DFT results

Formula & Space group & Theory & Remark & Calculated least direct gap [eV] & lab value \\
\hline
MoLiRb₅O₆ & P4̄2m & r2SCAN & - & 0.84 & - \\
monoclinic double perovskite barium neodymium niobate & C2/m & PBE & 4f levels left out & 3.13 & - \\
CdTbCsSe₃ & Cmcm & HSE06 & 4f levels left out & 3.09 & band gap 2.6 eV (single crystal, (001) face) \\
LiSi(HF2)F4 & C2/c & HSE06 & - & 10.09 & - \\